Calculated properties

crystal & space group & theory & result \\
\hline
Ti5HfSb2 & P-4m2 & r2SCAN meta-GGA & cell volume 146.0 Å³; number of formula units Z 1; volume per atom 18.25 Å³ \\
HCoO2 & R-3m & r2SCAN+rVV10 & volume of the unit cell (hexagonal axes, 12 atoms) 90.11 Å³ \\
Br6CuNa2Pb & Fm-3m & r2SCAN meta-GGA & cell volume V 1279 Å³; number of atoms in the cell 40 \\
Cu3S2Tl & C2/m & r2SCAN+rVV10 & volume of the unit cell (24 atoms) 420.7 Å³ \\
CsNa2S3SeTa & Cm & MACE-MPA-0 (machine-learned potential) & cell volume (16 atoms) 507.3 Å³ \\
AgCl4Cs2Li & P4mm & DFT (PBEsol) & cell volume V (8 atoms) 230.8 Å³ \\
BeFeSi & Fdd2 & r2SCAN meta-GGA & unit cell volume (24 atoms) 229.7 Å³ \\
GaInPSb & R3m & DFT (PBE) & conventional cell volume (hexagonal axes, 12 atoms) 340.9 Å³; volume per atom 28.41 Å³ \\
N3Ta2V & P-6m2 & DFT (PBEsol) & volume of the unit cell 59.94 Å³; number of atoms in the cell 6 \\
KLiSn4Br10 & I422 & MACE-MPA-0 (machine-learned potential) & cell volume V 1051 Å³; number of formula units Z 2 \\
Se2Te & P4_12_12 & r2SCAN meta-GGA & conventional cell volume (12 atoms) 382.8 Å³ \\
GeIn2Te & I-42d & DFT (PBEsol) & cell volume V 516.2 Å³; number of atoms in the cell 16; volume per atom 32.26 Å³ \\
NbRu3TiV & P4mm & MACE-MPA-0 (machine-learned potential) & cell volume 88.84 Å³; number of formula units Z 1; volume per atom 14.81 Å³ \\
Ru4SiSn3 & R3 & DFT (PBEsol) & unit cell volume (hexagonal axes) 383.5 Å³; number of formula units Z 3 \\
ordered K0.5Na0.5H & P6_3/mmc & r2SCAN+rVV10 & conventional cell volume (8 atoms) 139.8 Å³ \\
Ag10CoPb3O12 & C2 & PBE+U & volume of the conventional unit cell (Z = 2) 779.5 Å³ \\
MgRhSn2 & C2/m & r2SCAN meta-GGA & volume of the conventional unit cell (Z = 4) 349.4 Å³ \\
CaInPd6 & P-6m2 & r2SCAN meta-GGA & volume of the conventional unit cell 132.4 Å³; number of formula units Z 1 \\
AgZn2AlSe4 & Fmm2 & PET-MAD-S 1.6 (machine-learned potential) & volume of the unit cell (Z = 4) 756.5 Å³ \\
C30H18N4 & P-1 & r2SCAN+rVV10 & unit cell volume 511.2 Å³; number of atoms in the cell 52; volume per atom 9.830 Å³ \\
InKSe4TaTl & I222 & DFT (PBEsol) & conventional cell volume (16 atoms) 476.3 Å³ \\
wurtzite InSb & P63mc & r2SCAN meta-GGA & unit cell volume 140.9 Å³; number of formula units Z 2 \\
BaGa2Se2Te2 & Cccm & rev-vdW-DF2 & unit-cell volume (Z = 4) 929.3 Å³ \\
B4 magnesium monosulfide & - & PET-OMAD-S (machine-learned potential) & volume of the unit cell (Z = 2) 90.15 Å³ \\